[r2SCAN] NaCuS2 (C2/m): volume of the conventional unit cell (8 atoms) = 166.5 Å³
[PBEsol] GeSiO₄ (#109): volume of the conventional unit cell = 207.2 Å³, number of formula units Z = 4
[MACE-MPA-0 (machine-learned potential)] RbScOSe (Pmm2) (remark: doubtful: it relaxed to a cell whose proportions differ from the given one's by over 8%): volume of the conventional unit cell (Z = 1) = 109.3 Å³, volume per atom = 27.33 Å³
[r2SCAN] MgPb₅ (#63): volume of the conventional unit cell = 929.3 Å³, number of atoms in the cell = 24, volume per atom = 38.72 Å³
[r2SCAN] Li₅Nb₆O₁₈ (#1): volume of the conventional unit cell (58 atoms) = 639.7 Å³, volume per atom = 11.03 Å³
[r²SCAN+rVV10] C₁₂H₁₇KO (#4): volume of the conventional unit cell = 577.2 Å³, number of atoms in the cell = 62
[MACE-MPA-0 (machine-learned potential)] Sr₂Pd₄As₂BiP (#99): volume of the conventional unit cell (10 atoms) = 213.6 Å³
[r2SCAN] Sr₂Rh₄AgSn₃ (#115): volume of the conventional unit cell (Z = 1) = 217.8 Å³, volume per atom = 21.78 Å³